compound & symmetry & case & method & result \\
\hline
EuAl3(BO3)4 & C2 & 151Eu Mössbauer spectrum & r2SCAN meta-GGA & Eu Mössbauer shift δ (w.r.t. EuF3) 1.3 mm/s \\
CeEuPt2Ge4 & Amm2 & 151Eu Mössbauer spectrum & r2SCAN meta-GGA & Eu Mössbauer shift δ (w.r.t. EuF3) -9.8 mm/s; nuclear quadrupole coupling constant of europium 5.89 mm/s; main component V_zz of the EFG tensor at Eu 4.68 ×10²¹ V/m²; electric field gradient asymmetry η at the europium nucleus 0.37 \\